Calculated properties

- Mn2NiAl (I-4m2): r²SCAN energy of formation -0.32 eV per atom